First-principles data

MgRuAl11 (C2/m) was studied in r²SCAN, where its nearest neighbours (Ru–Al) equals 2.57 Å, its nearest neighbours (Al–Al) equals 2.60 Å and its nearest neighbours (Mg–Al) equals 3.18 Å.

Within r2SCAN+rVV10, NaInP2S6 (Fdd2) is found to have a mean Bader basin volume (Na) of 9.6 Å³, a mean Bader basin volume (In) of 15.0 Å³, a mean Bader basin volume (P) of 10.9 Å³ and a mean Bader basin volume (S) of 32.9 Å³.